Simulation summary

Within HSE06, Na2UCl6 in P42/mnm is found to have a sizes of the largest moments within atomic spheres (U) of 1.87 μB.